DFT results

compound, symmetry, case, method, remark, result, experimental value
amorphous Be0.6Nb0.4O1.6/GaN stack, -, -, r2SCAN with hybrid band edges, a learned potential made the glass, valence-band offset ΔEv (hole barrier) 1.421 eV, -
wurtzite magnesium telluride, -, -, r2SCAN and r2SCAN+rVV10, -, static εr 7, "static permittivity 6.1 (β, wurtzite)"
KCdAs, "P4/nmm, tetragonal", -, r2SCAN+rVV10, -, elastic constant C11 72.2 GPa; elastic constant C12 13.4 GPa; elastic constant C13 18.6 GPa; elastic constant C33 50.3 GPa; elastic constant C44 13.0 GPa; elastic constant C66 21.3 GPa, -
Cu5Au4, "P-1, triclinic", -, r2SCAN, -, imaginary part of the interband dielectric function at 3 eV 7.2; imaginary part of the interband dielectric function at 5 eV 4.9, -
Ag2MgSiS4, "I-4, tetragonal", for T = 300 K, r2SCAN, -, median mean free path (MFP) of heat-conducting phonons 4.3 nm; median speed of heat-carrying phonons 1.5 km/s; median phonon lifetime (heat-carrying modes) 3.9 ps, -
strontium zinc oxide, "P3_121, trigonal", "neutral O-site vacancy, 36-atom simulation cell, with respect to the elemental phases", HSE06, doubtful: it includes the strain energy of another functional's geometry, defect formation enthalpy ΔHf 4.5 eV, -
Lu2AlSi2, "Immm, orthorhombic", -, r2SCAN, -, formation energy from the elements -0.7 eV per atom, -
Nd2Tc2O7, "Fd-3m, cubic", -, r2SCAN, 4f levels left out, ΔE_hull 0.0 meV atom⁻¹; calculated density 6.94 g/cm³; total moment (4f moments not included) 0.00 μB per formula unit, -
PbInNpCl6, "P-31c, trigonal", -, r2SCAN+U, -, ΔE_hull 62 meV atom⁻¹; calculated density 4.10 g/cm³, -
AgCr3O8, "C2/m, monoclinic", -, HSE06, -, calculated band-gap energy 2.4 eV, -
LiGaSi2O6 clinopyroxene, "C2/c, monoclinic", holes in the valence band, HSE06 + SOC, -, Seebeck coefficient at 300 K and a carrier concentration of 1e+18 cm⁻³ 726 μV/K; Seebeck coefficient at 300 K and a carrier concentration of 1e+19 cm⁻³ 528 μV/K; Seebeck coefficient at 300 K and a carrier concentration of 1e+20 cm⁻³ 331 μV/K; Seebeck coefficient at 300 K and a carrier concentration of 1e+21 cm⁻³ 140 μV/K, -
Mo3RhB3, "Cmcm, orthorhombic", -, r2SCAN, -, electronic DOS at the Fermi energy 0.47 per eV per atom, -
La2MgPt3P4, P-4m2, -, r2SCAN, -, calculated band-gap energy 0.0 eV, -
SnSi, P21, -, LDA, doubtful: it includes the strain energy of another functional's geometry, formation energy from the elements 0.2 eV per atom, -
EuCuSeF, "P4/nmm, tetragonal", -, r2SCAN and HSE06, -, highest polar longitudinal optical phonon frequency 377 cm-1, -
amorphous Hf37La37Ti26 oxide, -, -, r2SCAN+rVV10, a learned potential made the glass, mass density (ρ) 6.837 g/cm³; Young's modulus 109.423 GPa; ⟨CN_cation⟩ 6.507; avg. bond length 2.247 angstrom; ΔEf -3.668 eV per atom, -
Ta2NiZn3, P63/mmc, -, r2SCAN, -, Ta 5d electron count per atom (filled states) 4.4; EF-referenced center of mass of the occupied Ta 5d partial DOS -1.89 eV; Ni 3d electron count per atom (filled states) 8.9; EF-referenced center of mass of the occupied Ni 3d partial DOS -2.14 eV; Zn 3d electron count per atom (filled states) 9.9; EF-referenced center of mass of the occupied Zn 3d partial DOS -7.48 eV, -
Sr3NbAs3O, Pnma, -, r2SCAN+rVV10, -, elastic constant C11 98.8 GPa; elastic constant C12 24.2 GPa; elastic constant C13 19.4 GPa; elastic constant C22 112 GPa; elastic constant C23 32.2 GPa; elastic constant C33 83.1 GPa, -
spinel MnRh2O4, -, -, r2SCAN+U, -, Néel temperature 36 K; mean-field ordering temperature 46 K; θCW -32 K; bandwidth of spin-wave excitations 4.9 meV; maximum spin wave speed c_max 1.9 km/s, "Néel temperature 15 K, Curie-Weiss temperature -25 K (spinel)"
(001)-oriented zinc tungstate surface, "P2_1/c, monoclinic", slab thickness = 10.3 Å, PBEsol, -, γ_surf 0.7 J/m^2, -
ScSbO4, P21/c, at 300 K, r2SCAN, -, lattice contribution to the thermal conductivity along a within one grain of size 100 nm 11 W/m·K; lattice thermal conductivity κL of an individual 100 nm crystallite along the b axis 11 W/m·K; phonon thermal conductivity in the c direction inside one 100 nm grain 13 W/m·K, -
Zr3PtPdNiAl3, "P-62c, hexagonal", -, TM, doubtful: it includes the strain energy of another functional's geometry, formation energy from the elements -0.8 eV per atom, -
"SiO2(101) (P4_12_12) covered by Al2O3(0001) (R-3c), fit 2", -, -, r2SCAN+rVV10, -, shortest nearest-neighbor distance across the interface 1.64 angstrom; interface dipole potential step ΔV -2.36 eV, -
ZnZr6N4, Cmcm, -, "r2SCAN, harmonic", -, "upper limit of the r2SCAN phonon spectrum 530 cm-1; DFT (r2SCAN) frequency of the lowest-lying period-doubling lattice mode (imaginary taken as negative) 35 cm-1; ω_upper/ω_lower of the lowest phonon gap (r2SCAN, 1 if none) 1.53; volumetric heat capacity at 298 K in the harmonic approximation (r2SCAN) 2.425 MJ/(m³·K)", -